Calculated properties

Formula, Space group, Functional, Remark, Result
OsSi₂P₄, Pc, r2SCAN, -, ΔE vs. competing phases 12 meV/atom
Li10Fe6V(PO4)8, P1, r2SCAN+U, -, ΔE vs. competing phases 20 meV/atom
CuCs₂SbSe₄, Fddd, r2SCAN, -, ΔE vs. competing phases 47 meV/atom
NaAlC₂O₆, R-3, r2SCAN, -, ΔE vs. competing phases -76 meV/atom
Ru₃Ge₂, P2₁/m, r2SCAN, -, ΔE vs. competing phases 79 meV/atom; energy of cohesion 5.47 eV/atom
LaGdCuTiO6, P21, r2SCAN+U, -, ΔE vs. competing phases 29 meV/atom
La6Ce3N10, C2/m, r2SCAN, -, ΔE vs. competing phases 29 meV/atom
BiIn₂P, I-42d, r2SCAN+rVV10, with spin-orbit coupling, ΔE vs. competing phases 45 meV/atom
BeLa₇Ca₁₆Sb₈O₄₈, P1, r2SCANh, -, ΔE vs. competing phases 88 meV/atom
ScAuS₂, R-3m, r2SCAN+rVV10, with spin-orbit coupling, ΔE vs. competing phases 50 meV/atom
MgCdZn2Be4Te8, P1, r2SCAN, -, ΔE vs. competing phases 27 meV/atom
LaSbS, P21/m, r2SCAN+rVV10, -, ΔE vs. competing phases -95 meV/atom; electronic density of states at the Fermi level N(E_F) 0.04 per eV per atom